## calcium selenite (CaSeO₃) (P2₁/c, monoclinic)
r²SCAN results
rms displacement of Ca along the a axis at 298 K: 0.098 Å
Ca rms displacement from equilibrium along b, ⟨u_b²⟩^(1/2), at 298 K: 0.083 Å
rms thermal displacement of Ca atoms parallel to c at 298 K: 0.094 Å
rms displacement of Se along the a axis at 298 K: 0.083 Å
Se rms displacement from equilibrium along b, ⟨u_b²⟩^(1/2), at 298 K: 0.075 Å
rms thermal displacement of Se atoms parallel to c at 298 K: 0.080 Å

## IrCrFeO₆ (P3̄1c, trigonal)
r²SCAN+U results
rms thermal displacement of Fe atoms parallel to c at 298 K: 0.071 Å
u_rms of Fe perpendicular to c at 298 K: 0.071 Å
rms thermal displacement of Cr atoms parallel to c at 298 K: 0.065 Å
u_rms of Cr perpendicular to c at 298 K: 0.063 Å
rms thermal displacement of Ir atoms parallel to c at 298 K: 0.055 Å
u_rms of Ir perpendicular to c at 298 K: 0.053 Å

## VAlSr₂O₅ (Ima2, orthorhombic)
r²SCAN+U results
rms displacement of Sr along the a axis at 298 K: 0.072 Å
Sr rms displacement from equilibrium along b, ⟨u_b²⟩^(1/2), at 298 K: 0.077 Å
rms thermal displacement of Sr atoms parallel to c at 298 K: 0.083 Å
rms displacement of Al along the a axis at 298 K: 0.061 Å
Al rms displacement from equilibrium along b, ⟨u_b²⟩^(1/2), at 298 K: 0.065 Å
rms thermal displacement of Al atoms parallel to c at 298 K: 0.065 Å

## Na3GaF6 (P21/c)
r²SCAN results
rms displacement of F along the a axis at 298 K: 0.126 Å
F rms displacement from equilibrium along b, ⟨u_b²⟩^(1/2), at 298 K: 0.122 Å
rms thermal displacement of F atoms parallel to c at 298 K: 0.131 Å